DFT results

compound; symmetry; case; functional; remark; result
monoclinic Ba2I3Br; #12; 300 K; r2SCAN+rVV10; -; "κ_lat 0.73 W m-1 K-1; isotopically pure κph 0.73 W m-1 K-1; lattice thermal conductivity at a grain size of 100 nm 0.55 W m-1 K-1; lattice thermal diffusivity (D_lat) 0.84 mm²/s; constant-volume volumetric heat capacity ρc_v 0.87 MJ/(m³ K); heat-capacity-weighted anharmonic linewidth-to-frequency ratio in percent 3.3"
monoclinic InSbSe; #6; -; HSE; -; computed E_gap 1.36 eV
monoclinic Pd8Sb2S; #12; -; r²SCAN; -; "distance between the nearest palladium and sulfur atoms 2.35 Å; distance between the nearest palladium and antimony atoms 2.61 Å"
trigonal Hf3AlCN; #164; -; r²SCAN; -; E_form -1.14 eV atom⁻¹
Ca2AgZnF8; P-1; -; r²SCAN; has imaginary modes; "largest imaginary phonon frequency -77 cm⁻¹; ω_max 496 cm⁻¹; highest LO phonon frequency at Γ 495 cm⁻¹"
ScZn11Ga; C2/m; -; r²SCAN; -; "elastic tensor component C44 71.8 GPa; elastic tensor component C55 58.4 GPa; elastic tensor component C66 60.1 GPa; elastic tensor component C15 -0.9 GPa; elastic tensor component C25 -3.0 GPa; elastic tensor component C35 2.3 GPa"
trigonal BiPO4 (10-10) covered by tetragonal In (110); -; -; r2SCAN+rVV10; -; shortest film–substrate distance 2.24 Å
orthorhombic Cr2W; #69; -; r²SCAN; -; "density of states within about 0.4 eV of the Fermi energy 0.621 states/eV per atom; highest Γ-point phonon frequency of the simulation cell 364.8 cm⁻¹"
CsRbCdSnCl6; R3; -; PET-MAD-S 1.6 (machine-learned potential); without LO-TO splitting; highest-frequency Γ mode without LO–TO splitting 262 cm⁻¹
orthorhombic Sr4AlSn3; #25; -; r²SCAN; -; "Vzz(Al) 0.87 ×10²¹ V/m²; asymmetry parameter η of the Al EFG tensor 0.59; modulus of the aluminum nuclear quadrupole coupling e²Qq/h 3.08 MHz; max. NQR freq. (Al) 0.873 MHz"
K3Sr2US6; C2/m; -; r2SCAN+rVV10; -; "electron DOS effective mass 7.7 m_0; effective DOS Nc (T = 300 K) 5.4e+20 cm⁻³; CB1–CB2 separation within the CBM spin channel 0.00 eV; energy offset to the CBM of the other spin channel 0.43 eV; density-of-states mass md* for holes 22 m_0; NV (300 K) 2.5e+21 cm⁻³"
AlTa7N8; Fm-3m; -; HSE; -; computed E_gap 0.00 eV
monoclinic Ag2TeSeS2; #9; -; r2SCAN+rVV10; -; "energy above hull (E_hull) 16 meV per atom; cohesive energy 3.02 eV atom⁻¹; D_calc 5.75 g cm⁻³; ΔHf (incl. SOC) -0.061 eV atom⁻¹"
tetragonal Cu2ZnGeTe4; #121; -; revPBE0; -; computed HOMO-LUMO energy gap ΔEHL 1.042 eV
orthorhombic TbPd2Ge; #62; -; r²SCAN; -; E_form -0.95 eV atom⁻¹
tetragonal VMnCo2; #123; -; r²SCAN; -; magnetic moment 0.95 Bohr magnetons per atom
Mg2ScCr3Se8; R-3m; -; r²SCAN; -; "electron DOS effective mass 4.2 m_0; effective DOS Nc (T = 300 K) 2.2e+20 cm⁻³; CB1–CB2 separation within the CBM spin channel 0.01 eV; hole effective mass 1.3 m_0; density-of-states mass md* for holes 2.1 m_0; NV (300 K) 7.5e+19 cm⁻³"
monoclinic La2GaN3; #15; Cr replacing Ga, reservoirs: phases into which the host would decompose; r2SCAN with HSE06 band edges; further charges may be stable; charge-state -3 formation energy (EF at the VB maximum) 8.41 eV
orthorhombic Si2ON2; #36; H in an interstitial position; DD-RSH-CAM; -; "(+1/-1) defect level above the top of the valence band 5.07 eV; (+1/-1) defect level below the bottom of the conduction band 3.06 eV"
CoSi (001) (FeSi type)/Al (001) interface; -; -; r2SCAN+rVV10; this method failed its lab check; "ideal work of separation 2.81 J/m2; work of adhesion (capped at twice the metal surface energy) 2.39 J/m2; Young–Dupré contact angle 0 deg"
triclinic V8O15; #2; -; r2SCAN+U; -; magnetic moment 0.43 Bohr magnetons per atom
Ca3Ga8Al3; Immm; -; r²SCAN; -; "Re(ε) at 633 nm -3.1; imaginary relative permittivity (2nk) at 633 nm 33"
tetragonal Al3P2As; #119; +1% (001) biaxial strain; PET-OMAD-S+D3(BJ) (machine-learned potential); -; volume 20.9 A^3/atom
I41/amd TiO2(112) on F-43m ZnSe(110); -; -; r2SCAN+rVV10 with HSE06 band edges; -; "barrier height for holes going from TiO2 to ZnSe -2.73 eV; barrier height for electrons going from ZnSe to TiO2 -1.47 eV"
hexagonal CuRhO2; #194; -; r2SCAN + SOC; The undoped crystal's own electrons and holes change the coefficient by 10 μV/K or more up to 10¹⁹ per cm³ at 900 K, and the second set's often at heavier doping and lower temperature too. Those values, of which some even have their sign reversed, hang on the gap, and on giving electrons and holes the same relaxation time. r2SCAN usually makes a gap too narrow. HSE06 gives these bands a gap of 2.25 eV; "600 K thermoelectric power (TEP) without doping -566 μV/K; 900 K thermoelectric power (TEP) without doping -410 μV/K"
tetragonal Mg2Ru5GaP2; #127; -; r²SCAN; -; E_form -0.49 eV atom⁻¹
UH4C8O6; P-1; -; r2SCAN+rVV10; -; "electron DOS effective mass 31 m_0; effective DOS Nc (T = 300 K) 4.2e+21 cm⁻³; energy difference between the first and second conduction bands 0.02 eV; hole effective mass 2.1 m_0; effective hole mass in the layer plane 1.6 m_0; density-of-states mass md* for holes 4.1 m_0"
Nb3W5; Im-3m; on the lattice of V3W5; GGA-PBEsol; -; minimum optical phonon frequency ω_min at the Γ point (imaginary modes negative) 165.3 cm⁻¹
4H-Ag; -; -2.4% [11-20] uniaxial strain; HSE; -; minimum optical phonon frequency ω_min at the Γ point (imaginary modes negative) 40.73 cm⁻¹
orthorhombic Ce2CoRu; #59; -; r²SCAN; -; "reflectance dip wavelength 430 nm; reflectance R(λ_dip) 46 %"
tetragonal HfPt5Ge; #123; -; HSE; -; computed band-gap energy (incl. SOC) 0.00 eV
tetragonal Sc3Pd4Ga; #123; -; r²SCAN; -; "Vzz(Pd) 4.66 ×10²¹ V/m²; asymmetry parameter η of the Pd EFG tensor 0.73; modulus of the palladium nuclear quadrupole coupling e²Qq/h 74.4 MHz; max. NQR freq. (Pd) 20.6 MHz; Vzz(Ga) 1.14 ×10²¹ V/m²; asymmetry parameter η of the Ga EFG tensor 0.00"